Simulation summary

Formula	Space group	Method	Result
Ti5Fe4Ru	P4/mmm	r2SCAN	formation energy relative to the convex hull 13 meV per atom; E_coh per atom 5.18 eV per atom; total density of states (TDOS) at EF 0.20 per eV per atom; Sommerfeld constant without mass enhancement 4.6 mJ/(mol K²); density 7.17 g/cm3
Ag1 Au1 O4 Pd2	P2/m, #10	r2SCAN	formation energy relative to the convex hull 12 meV per atom; E_coh per atom 3.64 eV per atom; total density of states (TDOS) at EF 0.07 per eV per atom; Sommerfeld constant without mass enhancement 1.28 mJ/(mol K²); density 9.15 g/cm3; heat of formation with spin-orbit effects included -0.406 eV per atom
LiMg2In3	Cmmm	r2SCAN	formation energy relative to the convex hull 10 meV per atom; E_coh per atom 2.24 eV per atom; total density of states (TDOS) at EF 0.32 per eV per atom; Sommerfeld constant without mass enhancement 4.56 mJ/(mol K²); density 5.06 g/cm3
Cr1 Rh2 V1	P4/mmm, #123	r2SCAN	formation energy relative to the convex hull 47 meV per atom; E_coh per atom 5.04 eV per atom; total density of states (TDOS) at EF 0.67 per eV per atom; Sommerfeld constant without mass enhancement 6.32 mJ/(mol K²); density 9.53 g/cm3
Al4 Au1 Pd3	R3, #146	r2SCAN	formation energy relative to the convex hull 0.0 meV per atom; E_coh per atom 4.56 eV per atom; total density of states (TDOS) at EF 0.19 per eV per atom; Sommerfeld constant without mass enhancement 3.52 mJ/(mol K²); density 8.76 g/cm3; heat of formation with spin-orbit effects included -0.808 eV per atom
Hf2Ga3	P4/m	r2SCAN	formation energy relative to the convex hull 67 meV per atom; E_coh per atom 4.74 eV per atom; total density of states (TDOS) at EF 0.45 per eV per atom; Sommerfeld constant without mass enhancement 5.35 mJ/(mol K²); density 10.63 g/cm3; heat of formation with spin-orbit effects included -0.492 eV per atom
Ga2 Sb2 Y5	Cmce, #64	r2SCAN+rVV10	formation energy relative to the convex hull 0.0 meV per atom; E_coh per atom 4.73 eV per atom; total density of states (TDOS) at EF 0.34 per eV per atom; Sommerfeld constant without mass enhancement 7.29 mJ/(mol K²); density 5.76 g/cm3; heat of formation with spin-orbit effects included -1.025 eV per atom
C3 Ga3 Mn2 V4	C2/c, #15	r2SCAN	formation energy relative to the convex hull 46 meV per atom; E_coh per atom 5.15 eV per atom; total density of states (TDOS) at EF 0.41 per eV per atom; Sommerfeld constant without mass enhancement 11.8 mJ/(mol K²); density 6.59 g/cm3
Au3 Mn1 Te4	P4̄3m, #215	r2SCAN+rVV10	formation energy relative to the convex hull 98 meV per atom; E_coh per atom 3.22 eV per atom; total density of states (TDOS) at EF 0.43 per eV per atom; Sommerfeld constant without mass enhancement 8.08 mJ/(mol K²); density 9.05 g/cm3; heat of formation with spin-orbit effects included -0.110 eV per atom
Ba2 In1 S5 Zr1	Cmc2₁, #36	r2SCAN+rVV10	formation energy relative to the convex hull 87 meV per atom; E_coh per atom 4.99 eV per atom; total density of states (TDOS) at EF 0.16 per eV per atom; Sommerfeld constant without mass enhancement 3.51 mJ/(mol K²); density 4.63 g/cm3
Ag5 Cu1 Se4	Immm, #71	r2SCAN	formation energy relative to the convex hull 83 meV per atom; E_coh per atom 2.89 eV per atom; total density of states (TDOS) at EF 0.42 per eV per atom; Sommerfeld constant without mass enhancement 9.8 mJ/(mol K²); density 7.40 g/cm3
Sc1 Sn2 Zn1	P4/mmm, #123	r2SCAN	formation energy relative to the convex hull 94 meV per atom; E_coh per atom 3.29 eV per atom; total density of states (TDOS) at EF 0.43 per eV per atom; Sommerfeld constant without mass enhancement 4.08 mJ/(mol K²); density 6.81 g/cm3; heat of formation with spin-orbit effects included -0.286 eV per atom
Ag1 Np2 Se6 Tl2	P1̄, #2	r2SCAN+rVV10	formation energy relative to the convex hull 94 meV per atom; E_coh per atom 4.05 eV per atom; total density of states (TDOS) at EF 0.62 per eV per atom; Sommerfeld constant without mass enhancement 16.1 mJ/(mol K²); density 7.40 g/cm3; heat of formation with spin-orbit effects included -0.934 eV per atom
Ga1 Zn1 Zr6	P4/mmm, #123	r2SCAN	formation energy relative to the convex hull 35 meV per atom; E_coh per atom 5.05 eV per atom; total density of states (TDOS) at EF 0.89 per eV per atom; Sommerfeld constant without mass enhancement 16.72 mJ/(mol K²); density 6.91 g/cm3
Ag3 Mg1	P6₃/mmc, #194	r2SCAN	formation energy relative to the convex hull 0.0 meV per atom; E_coh per atom 2.71 eV per atom; total density of states (TDOS) at EF 0.24 per eV per atom; Sommerfeld constant without mass enhancement 2.28 mJ/(mol K²); density 8.27 g/cm3
Ni1 Te3 Tl1 U1	Cmcm, #63	r2SCAN+rVV10	formation energy relative to the convex hull 44 meV per atom; E_coh per atom 4.06 eV per atom; total density of states (TDOS) at EF 0.35 per eV per atom; Sommerfeld constant without mass enhancement 4.92 mJ/(mol K²); density 8.17 g/cm3; heat of formation with spin-orbit effects included -0.580 eV per atom
Sn3Ge2Te6	R-3m	r2SCAN+rVV10	formation energy relative to the convex hull 24 meV per atom; E_coh per atom 3.21 eV per atom; total density of states (TDOS) at EF 0.46 per eV per atom; Sommerfeld constant without mass enhancement 12.0 mJ/(mol K²); density 6.38 g/cm3; heat of formation with spin-orbit effects included -0.160 eV per atom
Au1 Cu1 Sb2 Sr2	P6̄m2, #187	r2SCAN+rVV10	formation energy relative to the convex hull 14 meV per atom; E_coh per atom 3.81 eV per atom; total density of states (TDOS) at EF 0.02 per eV per atom; Sommerfeld constant without mass enhancement 0.36 mJ/(mol K²); density 7.01 g/cm3; heat of formation with spin-orbit effects included -0.905 eV per atom
Au1 Pd3 Sn1	C2/c, #15	r2SCAN	formation energy relative to the convex hull 43 meV per atom; E_coh per atom 4.15 eV per atom; total density of states (TDOS) at EF 0.38 per eV per atom; Sommerfeld constant without mass enhancement 4.45 mJ/(mol K²); density 12.85 g/cm3; heat of formation with spin-orbit effects included -0.356 eV per atom
Fe2 Rh1 Zr3	P4/mmm, #123	r2SCAN	formation energy relative to the convex hull 70 meV per atom; E_coh per atom 5.63 eV per atom; total density of states (TDOS) at EF 0.57 per eV per atom; Sommerfeld constant without mass enhancement 8.10 mJ/(mol K²); density 8.03 g/cm3
MnTaTe4	P-3m1	r2SCAN+rVV10	formation energy relative to the convex hull 36 meV per atom; E_coh per atom 4.02 eV per atom; total density of states (TDOS) at EF 0.47 per eV per atom; Sommerfeld constant without mass enhancement 6.66 mJ/(mol K²); density 7.56 g/cm3; heat of formation with spin-orbit effects included -0.383 eV per atom
Mg2Ag2Zn3	C2/m	r2SCAN	formation energy relative to the convex hull 60 meV per atom; E_coh per atom 2.03 eV per atom; total density of states (TDOS) at EF 0.27 per eV per atom; Sommerfeld constant without mass enhancement 4.48 mJ/(mol K²); density 6.31 g/cm3
La8PdAl2	C2/m	r2SCAN	formation energy relative to the convex hull 30 meV per atom; E_coh per atom 4.20 eV per atom; total density of states (TDOS) at EF 0.84 per eV per atom; Sommerfeld constant without mass enhancement 21.9 mJ/(mol K²); density 6.19 g/cm3
B3 Cu3 Pt4	I4̄3d, #220	r2SCAN	formation energy relative to the convex hull 3 meV per atom; E_coh per atom 5.50 eV per atom; total density of states (TDOS) at EF 0.53 per eV per atom; Sommerfeld constant without mass enhancement 12.4 mJ/(mol K²); density 14.15 g/cm3; heat of formation with spin-orbit effects included -0.188 eV per atom
NiPd9Pt2	P4/mmm	r2SCAN	formation energy relative to the convex hull 34 meV per atom; E_coh per atom 4.42 eV per atom; total density of states (TDOS) at EF 1.25 per eV per atom; Sommerfeld constant without mass enhancement 35.5 mJ/(mol K²); density 13.24 g/cm3; heat of formation with spin-orbit effects included -0.007 eV per atom
Al1 Y3	Immm, #71	r2SCAN	formation energy relative to the convex hull 34 meV per atom; E_coh per atom 4.21 eV per atom; total density of states (TDOS) at EF 0.84 per eV per atom; Sommerfeld constant without mass enhancement 7.88 mJ/(mol K²); density 4.30 g/cm3
La1 O4 Sc2	Cmcm, #63	r2SCAN	formation energy relative to the convex hull 71 meV per atom; E_coh per atom 6.93 eV per atom; total density of states (TDOS) at EF 0.20 per eV per atom; Sommerfeld constant without mass enhancement 3.22 mJ/(mol K²); density 5.46 g/cm3
Co1 Zn7	Fm3̄m, #225	r2SCAN	formation energy relative to the convex hull 74 meV per atom; E_coh per atom 1.87 eV per atom; total density of states (TDOS) at EF 0.39 per eV per atom; Sommerfeld constant without mass enhancement 7.28 mJ/(mol K²); density 8.08 g/cm3
Ga1 Ni1 Sr2	R3m, #160	r2SCAN+rVV10	formation energy relative to the convex hull 28 meV per atom; E_coh per atom 3.23 eV per atom; total density of states (TDOS) at EF 0.88 per eV per atom; Sommerfeld constant without mass enhancement 8.28 mJ/(mol K²); density 4.02 g/cm3
Cr2 Mo1 Pt8	C2/m, #12	r2SCAN	formation energy relative to the convex hull 40 meV per atom; E_coh per atom 5.59 eV per atom; total density of states (TDOS) at EF 0.84 per eV per atom; Sommerfeld constant without mass enhancement 21.9 mJ/(mol K²); density 17.76 g/cm3; heat of formation with spin-orbit effects included -0.299 eV per atom
Ca2 Ge1 Zn5	Cmcm, #63	r2SCAN	formation energy relative to the convex hull 38 meV per atom; E_coh per atom 2.29 eV per atom; total density of states (TDOS) at EF 0.52 per eV per atom; Sommerfeld constant without mass enhancement 9.76 mJ/(mol K²); density 5.18 g/cm3
Au1 Ba2 In4 Pt1	Amm2, #38	r2SCAN	formation energy relative to the convex hull 18 meV per atom; E_coh per atom 3.55 eV per atom; total density of states (TDOS) at EF 0.52 per eV per atom; Sommerfeld constant without mass enhancement 9.76 mJ/(mol K²); density 8.35 g/cm3; heat of formation with spin-orbit effects included -0.701 eV per atom